Computed values

compound & symmetry & theory & result \\
\hline
tungsten molybdenum selenide (W₂MoSe₆) & P6̄m2, no. 187 & HSE06+D3 & conventional cell volume 187.1 Å³; number of formula units Z 1 \\
stannite Cu2MnSnSe4 & I-42m & r²SCAN & volume of the conventional unit cell 379.0 Å³; number of formula units Z 2; volume per atom 23.69 Å³ \\
ZnCoO₅P & C2/c, no. 15 & r2SCAN+U & cell volume 347.5 Å³; number of atoms in the cell 32 \\
mercury zinc telluride (HgZnTe₂) & P6₃mc, no. 186 & Stillinger-Weber (force field) & conventional cell volume 247.1 Å³; number of formula units Z 2; volume per atom 30.88 Å³ \\
Zn₂SiO₄ & P3̄m1, no. 164 & PET-OMAD-S (machine-learned potential) & cell volume V 148.7 Å³; number of atoms in the cell 14 \\
lanthanum indium zinc telluride (LaInZnTe₃) & P2₁/m, no. 11 & HSE06 & unit cell volume 433.0 Å³; number of formula units Z 2 \\
titanium tantalum carbide (TiTaC₂) & R3̄m, no. 166 & MACE-MPA-0 (machine-learned potential) & cell volume V (hexagonal axes, 12 atoms) 128.0 Å³ \\
YPd2Sn & Fm-3m & HSEsol & unit-cell volume (Z = 4) 298.6 Å³; volume per atom 18.66 Å³ \\
Sn₅Ba₃KSbO₁₆ & P2₁/m, no. 11 & r²SCAN & unit cell volume 838.8 Å³; number of formula units Z 2 \\
intermetallic Y₃Co₄ & Immm, no. 71 & r²SCAN & unit cell volume (14 atoms) 270.8 Å³; volume per atom 19.34 Å³ \\
(NH4)3CsSn4Cl12 & P1 & r2SCAN+rVV10 & conventional cell volume 651.5 Å³; number of formula units Z 1 \\
intermetallic La₂Au₂Cu₃Pt & Cm, no. 8 & r²SCAN & unit-cell volume (16 atoms) 314.9 Å³ \\
lithium hafnium nitride (LiHf₂N₃) & C2/m, no. 12 & r²SCAN & cell volume (Z = 4) 271.9 Å³ \\
SiGe & P6₃/mmc, no. 194 & Tersoff (force field) & cell volume V 170.2 Å³; number of atoms in the cell 8 \\
rock salt ZnTe & Fm3̄m, no. 225 & LDA & unit cell volume (Z = 4) 178.6 Å³ \\
intermetallic Mg₄Au₂Sn & R3̄m, no. 166 & PET-MAD-S 1.6 (machine-learned potential) & unit cell volume (hexagonal axes) 434.9 Å³; number of formula units Z 3; volume per atom 20.71 Å³ \\